First-principles data

- Fe2Se3O12 in P21/c: r²SCAN (remark: not the ground state) unit-cell volume (Z = 4) 920.7 Å³, volume per atom 13.54 Å³
- Cs₂Hg₃Te₄ in Ibam, #72: r²SCAN+rVV10 unit-cell volume 2723 Å³, number of atoms in the cell 72
- AgPbPuO₅ in C2/c, #15: r²SCAN unit-cell volume (Z = 4) 538.9 Å³, volume per atom 16.84 Å³
- vacancy-ordered double perovskite Cs₂PdI₆: MACE-MPA-0 (machine-learned potential) unit-cell volume 1606 Å³, number of formula units Z 4
- TiHfC2 in R-3m: PBEsol unit-cell volume (hexagonal axes) 133.0 Å³, number of atoms in the cell 12, volume per atom 11.08 Å³
- Hf2ZrZnN in Cmcm: r²SCAN+rVV10 unit-cell volume (Z = 4) 327.8 Å³, volume per atom 16.39 Å³
- Zn3CdHg2Se4Te2 in Cm: PBEsol unit-cell volume (Z = 2) 652.3 Å³, volume per atom 27.18 Å³
- Cu2Sb-type dimanganese antimonide: r²SCAN unit-cell volume 113.0 Å³, number of atoms in the cell 6